r2SCAN predicts that the (0001) surface of Ag2CrO2 (space group P-3m1) (ending in Ag over Ag) has a work function of 4.39 eV.
r2SCAN+rVV10 with HSE06 band edges gives Mg-site Li (Li_{Mg}) in ordered Mg0.2Cd0.8S (space group I-4) a zero-phonon line for electron capture in charge state 0 of 2.14 eV, a structural relaxation energy after a defect of charge 0 captures an electron of 0.61 eV, a mean phonon energy of the q → q − 1 electron-capture transition with q = 0 of 22 meV, a lower bound on the Huang–Rhys factor S for electron capture in charge state 0 of 27.1, a classical nonradiative multiphonon (NMP) barrier for electron capture in charge state 0 of 0.96 eV and a peak photon energy emitted if electron capture by the 0 charge state is radiative of 1.53 eV.